First-principles data

Crystal & Symmetry & Method & Result \\
\hline
SnGaZn5 & P4/mmm, #123 & DFT (PBEsol) & cell volume (7 atoms) 123.0 Å³ \\
SrSiAs2O8 & C2/m, #12 & SevenNet-l3i5+D3(BJ) (machine-learned potential) & volume of the unit cell (24 atoms) 304.5 Å³ \\